Calculated properties

r2SCAN with HSE06 band edges gives the Au2Ga–ZnO(10-10) interface (remark: this method failed its lab check) a φBn of -0.06 eV and a φBp of 2.56 eV.
r2SCAN+rVV10 with HSE06 band edges predicts that Pnma Co2Si(001)/F-43m InAs(110) (remark: this method failed a lab check: a barrier's change between two metals on one substrate) has a φBn of -0.45 eV and a φBp of 0.74 eV.
r2SCAN+rVV10 with HSE06 band edges gives Fm-3m Pb(111)/R-3m RbSmO2(0001) (remark: this method failed a lab check: a barrier's change between two metals on one substrate; 4f levels left out) a φBn of 4.17 eV and a φBp of 0.713 eV.
r2SCAN with HSE06 band edges gives the Hf3Rh5–Ga2AsSb(110) interface (remark: this method failed its lab check) a φBn of 0.19 eV and a φBp of 0.22 eV.